Computed values

Within r2SCAN, Ca2MgPd3Sn4 (P-4m2) is found to have a D(E_F) of 0.45 per eV per atom.
Zr4O (Cmce) was studied in r2SCAN, where its D(E_F) equals 0.60 per eV per atom.
Mn3NiAl4 (Pmmm) was studied in r2SCAN, where its D(E_F) equals 0.45 per eV per atom.
Bi2ZnF11 (Ibam) was studied in r2SCAN, where its D(E_F) equals 0.13 per eV per atom.
LaRh5Ge2 (Immm) was studied in r2SCAN, where its D(E_F) equals 0.62 per eV per atom.
Sr2Mg12Ga7 (P-3) was studied in r2SCAN, where its D(E_F) equals 0.49 per eV per atom.
Within r2SCAN+U+rVV10, Rb4Cu3PuCl12 (Fmmm) is found to have a D(E_F) of 0.074 per eV per atom.
Sc2HfNi4Ge2Si2 (Immm) was studied in r2SCAN, where its D(E_F) equals 0.54 per eV per atom.
Sr2MnAlTe5 (Cmc21) was studied in r2SCAN+rVV10, where its D(E_F) equals 0.21 per eV per atom.
Ag2V3SeS6 (Amm2) was studied in r2SCAN, where its D(E_F) equals 0.048 per eV per atom.
MnTaTe2 (Cmce) was studied in r2SCAN+rVV10, where its D(E_F) equals 0.32 per eV per atom.
RbNiVS3 (P21/m) was studied in r2SCAN, where its D(E_F) equals 0.58 per eV per atom.
Within r2SCAN, Y3Zn9Ge2 (Immm) is found to have a D(E_F) of 0.29 per eV per atom.
Within r2SCAN, VFe5Si4 (P4/mmm) is found to have a D(E_F) of 0.33 per eV per atom.
Ca2RhSn2 (C2/m) was studied in r2SCAN, where its D(E_F) equals 0.59 per eV per atom.
Within r2SCAN, Ca2FeIr3Ge4 (P-4m2) is found to have a D(E_F) of 0.51 per eV per atom.
Within r2SCAN, ZrNiPd (C2/m) is found to have a D(E_F) of 0.64 per eV per atom.
Y5Pt2In (I4/mcm) was studied in r2SCAN, where its D(E_F) equals 0.99 per eV per atom.
Within r2SCAN, FrZn3F9 (P6/mmm) is found to have a D(E_F) of 0.37 per eV per atom.
Within r2SCAN, Zr4W2Ga3C3 (C2/c) is found to have a D(E_F) of 0.30 per eV per atom.
Within r2SCAN, Cu4Ag3 (I4/mmm) is found to have a D(E_F) of 0.29 per eV per atom.
BaPd4Al8 (I4/mmm) was studied in r2SCAN, where its D(E_F) equals 0.25 per eV per atom.
HfTiNb (C2/m) was studied in r2SCAN, where its D(E_F) equals 1.20 per eV per atom.
Within r2SCAN, MgPd2In2 (P-3m1) is found to have a D(E_F) of 0.32 per eV per atom.
Y5RhPt2 (Pbam) was studied in r2SCAN, where its D(E_F) equals 0.74 per eV per atom.
Within r2SCAN, Cr2MnCo (P4mm) is found to have a D(E_F) of 0.38 per eV per atom.
Within r2SCAN+rVV10, HfTeSe (P21/m) is found to have a D(E_F) of 0.016 per eV per atom.
Within r2SCAN, In7Al (Fm-3m) is found to have a D(E_F) of 0.49 per eV per atom.
CeNbO4I (C2/m) was studied in r2SCAN, where its D(E_F) equals 0.65 per eV per atom.
Within r2SCAN, Sr3Pd2Pt7 (R-3m) is found to have a D(E_F) of 0.53 per eV per atom.
Within r2SCAN, Yb4Os7Ge6 (Im-3m) is found to have a D(E_F) of 0.77 per eV per atom.
Mn3Pt5 (Cmmm) was studied in r2SCAN, where its D(E_F) equals 0.43 per eV per atom.